Ir3Pt in R-3m was studied in r²SCAN, where its interband contribution to ε_2 at 3 eV equals 16 and its interband contribution to ε_2 at 5 eV equals 5.8.

Within r²SCAN, Rh3Ir in Cmmm is found to have an interband contribution to ε_2 at 0.5 eV of 116, an interband contribution to ε_2 at 0.75 eV of 68, an interband contribution to ε_2 at 1 eV of 53, an interband contribution to ε_2 at 1.25 eV of 48, an interband contribution to ε_2 at 1.5 eV of 47 and an interband contribution to ε_2 at 2 eV of 35.

V5FeRu4 in P4/mmm was studied in r²SCAN, where its interband contribution to ε_2 at 0.5 eV equals 76, its interband contribution to ε_2 at 0.75 eV equals 39, its interband contribution to ε_2 at 1 eV equals 32, its interband contribution to ε_2 at 1.25 eV equals 30, its interband contribution to ε_2 at 1.5 eV equals 28 and its interband contribution to ε_2 at 2 eV equals 31.

Within r²SCAN, LaMgAgGe2 in I-4m2 is found to have an interband contribution to ε_2 at 0.5 eV of 37, an interband contribution to ε_2 at 0.75 eV of 21, an interband contribution to ε_2 at 1 eV of 16, an interband contribution to ε_2 at 1.25 eV of 14, an interband contribution to ε_2 at 1.5 eV of 15 and an interband contribution to ε_2 at 2 eV of 17.